Computed values

compound & space group & theory & volume of the conventional unit cell [Å³] & number of atoms in the cell \\
\hline
Mg2Pb & Fm-3m & DFT (PBEsol) & 318.5 & 12 \\